First-principles data

r2SCAN gives Sc₂Mg₃Ni₂ (space group Cmmm) a magnetic moment per atom of 0.00 μB/atom.
r2SCAN predicts that RbFe(CO3)2 (space group P-421m) has a magnetic moment per atom of 0.00 μB/atom.
r2SCAN predicts that Ti2TlC (space group P63/mmc) has a magnetic moment per atom of 0.00 μB/atom.
r2SCAN predicts that U₃Os₃Sb₄ (space group I4̄2d) has a magnetic moment per atom of 0.25 μB/atom.
HSE06 gives Al3BS6 (space group P1) a magnetic moment per atom of 0.00 μB/atom.
r2SCAN gives Li₂In₅ (space group P4/mmm) a magnetic moment per atom of 0.00 μB/atom.
r2SCAN+rVV10 gives Cs3Li2GeAs3 (space group R32) a magnetic moment per atom of 0.00 μB/atom.
r2SCAN predicts that Sr2ReTcO6 (space group P21/c) has a magnetic moment per atom of 0.00 μB/atom.